compound & symmetry & theory & result \\
\hline
hexagonal MnPtGa & P63/mmc & revPBE & unit cell volume (6 atoms) 92.76 Å³ \\
orthorhombic PbSi$_3$O$_8$ & Immm & SevenNet-0 (machine-learned potential) & volume of the conventional unit cell 232.0 Å³; number of formula units Z 2 \\
trigonal In$_2$Al$_4$N$_5$P & P3m1 & GGA-PBEsol & unit cell volume 161.2 Å³; number of atoms in the cell 12 \\
rhombohedral Sr$_8$Ir$_4$CoPt$_3$ & R3m & GGA-PBEsol & volume of the conventional unit cell (hexagonal axes, 48 atoms) 1534 Å³; volume per atom 31.95 Å³ \\